First-principles data

At the r2SCAN+rVV10 level, K2GeSb2 (Ibam) shows a bulk modulus of 19 GPa.

At the DFT-r2SCAN level, LaRh2Bi2 (P4/nmm) shows a formation energy of -0.59 eV per atom.

At the r2SCAN+rVV10 level, FrSbO3 (R-3) shows a shear modulus of 18.9 GPa, a Young's modulus of 47.0 GPa, a Poisson ratio of 0.24, a density of 6.07 g/cm³, a hydrostatic bulk modulus of 12.5 GPa and a universal anisotropy index of 6.7.

At the HSE06 + SOC level, holes in CuH (P6_3mc) shows a Seebeck coefficient at 300 K (doping 1e+18 per cm³) of 521 μV/K, a Seebeck coefficient at 300 K (doping 1e+19 per cm³) of 327 μV/K, a Seebeck coefficient at 300 K (doping 1e+20 per cm³) of 159 μV/K and a Seebeck coefficient at 300 K (doping 1e+21 per cm³) of 54 μV/K.

According to DFT-r2SCAN, Y4Sn2C (I4/mmm) has a nearest neighbours (Y–C) of 2.40 Å and a nearest neighbours (Y–Sn) of 3.18 Å.

According to WC, Sc2InN3 (C2/m) has a calculated smallest direct gap of 1.024 eV.

At the DFT-r2SCAN level, TaReSi (P-62m) shows a permittivity at 633 nm (ε1) of 21 and a permittivity at 633 nm (ε2) of 18.

According to HSE06+D3, SbF3 (Ama2) has a calculated smallest direct gap of 6.110 eV and a median energy of the optical transitions of 9.535 eV.

According to DFT-r2SCAN, the (010) facet of AlF3 (Cmcm) (terminated by a half-occupied layer of Al over F, from the bulk band edges) has a surface ionization energy of 11.68 eV.

At the DFT-r2SCAN level, Cu2MgSiSeS3 (Cm) (T = 300 K) shows a frequency below which heat is carried in 100 nm grains (50%) of 50 cm-1 and a frequency below which heat is carried in 100 nm grains (90%) of 138 cm-1.

At the HSE06 + SOC level, holes in HgIn2Se4 (I-4) shows a highest power factor over relaxation time (300 K) of 7.7 ×10¹⁰ W/(m K² s), a highest power factor over relaxation time (600 K) of 26 ×10¹⁰ W/(m K² s) and a highest power factor over relaxation time (900 K) of 46 ×10¹⁰ W/(m K² s).

According to DFT-r2SCAN, AgAsO3 (R-3) has a gap slope with pressure of 20.2 meV/GPa, a calculated gap slope with log volume of -2.50 eV, a calculated least direct gap slope with log volume of -2.51 eV and a hydrostatic bulk modulus of 124 GPa.

At the r2SCAN+rVV10 level, C13H9N3O5 (P2_1) shows an electron mass (at 2° from the normal to the ab plane) of 3.8 m_e, an electron mass (along b) of 9.4 m_e and an electron mass (at 2° from a) of 12 m_e.

At the r2SCAN with HSE06 band edges level, a S_N center in spinel Ge3N4 (remark: further charges may be stable) shows a transition level above valence band (+1/-1) of 2.98 eV and a transition level below conduction band (+1/-1) of 0.46 eV.

At the DFT-r2SCAN level, Ti4Nb4Rh (I4/mmm) shows a nearest neighbours (Ti–Rh) of 2.71 Å and a nearest neighbours (Nb–Nb) of 2.79 Å.

At the DFT-r2SCAN level, Zr3Zn2Al (Cmmm) shows a plasma frequency of 3.15 eV, a rms Fermi velocity of 3.64 ×10⁵ m/s, a resistivity times mean free path of 19.2 ×10⁻¹⁶ Ω m², a lowest plasma frequency of 2.35 eV, a highest plasma frequency of 4.04 eV and a resistivity times mean free path along best axis of 12.6 ×10⁻¹⁶ Ω m².